At the PBEsol with the coupling to phonons level, AlCo₂Ca₂C (#71) shows a Sommerfeld constant γ of 16.95 mJ/(mol K²).
According to PBEsol with the coupling to phonons, Hg₇K₂ (#164) has a Sommerfeld constant γ of 11.77 mJ/(mol K²).
According to PBEsol with the coupling to phonons, CuLiAs (#129) has a Sommerfeld constant γ of 2.90 mJ/(mol K²).
According to PBEsol with the coupling to phonons, Ir₂ScSi₂ (#139) has a Sommerfeld constant γ of 6.64 mJ/(mol K²).
At the PBEsol with the coupling to phonons level, LiMg6Ga (Amm2) shows a Sommerfeld constant γ of 8.92 mJ/(mol K²).
According to PBEsol with the coupling to phonons, Bi₂Nb₃ (#139) has a Sommerfeld constant γ of 11.29 mJ/(mol K²).
According to PBEsol with the coupling to phonons, PdAsSe (P213) has a Sommerfeld constant γ of 5.69 mJ/(mol K²).
At the PBEsol with the coupling to phonons level, Zr₂CSe MAX phase shows a Sommerfeld constant γ of 1.60 mJ/(mol K²).
According to PBEsol with the coupling to phonons, Li2AgSi (F-43m) has a Sommerfeld constant γ of 3.30 mJ/(mol K²).
According to PBEsol with the coupling to phonons, Al₂Mg (#227) has a Sommerfeld constant γ of 3.91 mJ/(mol K²).
According to PBEsol with the coupling to phonons, ThAsS (#129) has a Sommerfeld constant γ of 3.19 mJ/(mol K²).
According to PBEsol with the coupling to phonons, Lu2RuIn (P4/mmm) has a Sommerfeld constant γ of 4.28 mJ/(mol K²).
At the PBEsol with the coupling to phonons level, Ni₆SbTe₂ (#107) shows a Sommerfeld constant γ of 18.41 mJ/(mol K²).
According to PBEsol with the coupling to phonons, RhThSi (#194) has a Sommerfeld constant γ of 21.37 mJ/(mol K²).
At the PBEsol with the coupling to phonons level, CuZr₄Si (#97) shows a Sommerfeld constant γ of 21.64 mJ/(mol K²).
At the PBEsol with the coupling to phonons level, CaRh2 (Fd-3m) shows a Sommerfeld constant γ of 25.05 mJ/(mol K²).
According to PBEsol with the coupling to phonons, TcSc₂Li (#225) has a Sommerfeld constant γ of 7.05 mJ/(mol K²).
At the PBEsol with the coupling to phonons level, ReNb (#221) shows a Sommerfeld constant γ of 1.35 mJ/(mol K²).
According to PBEsol with the coupling to phonons, In₃Se₄ (#166) has a Sommerfeld constant γ of 3.79 mJ/(mol K²).
According to PBEsol with the coupling to phonons, ScZrPS (P4/mmm) has a Sommerfeld constant γ of 7.39 mJ/(mol K²).
According to PBEsol with the coupling to phonons, α2-GaTi₃ has a Sommerfeld constant γ of 6.43 mJ/(mol K²).
According to PBEsol with the coupling to phonons, Al₄Ga₂Mg₃ (#189) has a Sommerfeld constant γ of 9.05 mJ/(mol K²).
According to PBEsol with the coupling to phonons, LiLu2S3 (Immm) has a Sommerfeld constant γ of 4.45 mJ/(mol K²).
According to PBEsol with the coupling to phonons, La6YTh (P3m1) has a Sommerfeld constant γ of 73.33 mJ/(mol K²).
According to PBEsol with the coupling to phonons, L12 hafnium trialuminide has a Sommerfeld constant γ of 5.29 mJ/(mol K²).
According to PBEsol with the coupling to phonons, AuNb₂C (#194) has a Sommerfeld constant γ of 6.38 mJ/(mol K²).
According to PBEsol with the coupling to phonons, BaSr (Pm-3m) has a Sommerfeld constant γ of 5.82 mJ/(mol K²).
According to PBEsol with the coupling to phonons, ThBC (#12) has a Sommerfeld constant γ of 4.96 mJ/(mol K²).
According to PBEsol with the coupling to phonons, CuBaS₄ (#83) has a Sommerfeld constant γ of 3.58 mJ/(mol K²).
At the PBEsol with the coupling to phonons level, CuPdH (#123) shows a Sommerfeld constant γ of 1.52 mJ/(mol K²).
At the PBEsol with the coupling to phonons level, AuTaTi₂ (#123) shows a Sommerfeld constant γ of 14.22 mJ/(mol K²).
At the PBEsol with the coupling to phonons level, SnSc₂I₂ (#166) shows a Sommerfeld constant γ of 4.42 mJ/(mol K²).